Q: What does r2SCAN meta-GGA give for Rh2WGa (P4/mmm)?
A: The average Bader charge of Rh is -0.69 e, the average Bader charge of W is 0.80 e and the average Bader charge of Ga is 0.58 e.

Task: estimate the r2SCAN+rVV10 result for Cs2NbNiS4 (Fddd).
Answer: electric field gradient (EFG) V$_{zz}$ at cesium nuclei -3.69 ×10²¹ V/m², cesium electric field gradient (EFG) asymmetry parameter 0.86, magnitude of e²qQ/h at the Cs site 0.306 MHz, Cs NQR frequency ν$_{NQR}$ (highest line) 0.060 MHz, electric field gradient (EFG) V$_{zz}$ at nickel nuclei -17.2 ×10²¹ V/m² and nickel electric field gradient (EFG) asymmetry parameter 0.17